Task: estimate the r²SCAN result for AgCuLa2 in Amm2.
Answer: volume of the unit cell 216.1 Å³ and number of formula units Z 2

Task: estimate the PET-MAD-S 1.6 (machine-learned potential) result for Al4PSb3 in Cm.
Answer: volume of the unit cell 432.2 Å³ and number of formula units Z 2

Task: estimate the HSE result for Zn2CdSe2S in Cc.
Answer: conventional cell volume 572.1 Å³ and number of atoms in the cell 24

Q: What does r²SCAN give for LuRb2CsF6 in Fm-3m?
A: The volume of the conventional unit cell is 936.0 Å³ and the number of formula units Z is 4.

Task: estimate the GGA-PBEsol result for PdHfSb in Pnma.
Answer: cell volume 226.8 Å³ and number of atoms in the cell 12

Q: What does r²SCAN give for AlCsAs2Se5 in P1?
A: The conventional cell volume (9 atoms) is 284.7 Å³.

Task: estimate the r²SCAN result for Bi2O2Se in I4/mmm.
Answer: volume of the conventional unit cell 186.1 Å³ and number of formula units Z 2

Q: What does r²SCAN+rVV10 give for MnCs4Se4 in Ama2?
A: The unit cell volume is 1390 Å³ and the number of formula units Z is 4.

Task: estimate the GGA-PBEsol result for Ti2NbMoO8 in C2/m.
Answer: unit cell volume 260.5 Å³ and number of formula units Z 2

Q: What does GGA-PBEsol give for InGeP in P63mc?
A: The volume of the conventional unit cell is 126.0 Å³ and the number of atoms in the cell is 6.

Q: What does HSE give for CrZr2N in P-3m1?
A: The volume of the conventional unit cell is 136.1 Å³ and the number of atoms in the cell is 8.

Q: What does r²SCAN give for Ni2TaSi2 in I4/mmm?
A: The unit cell volume is 126.5 Å³ and the number of formula units Z is 2.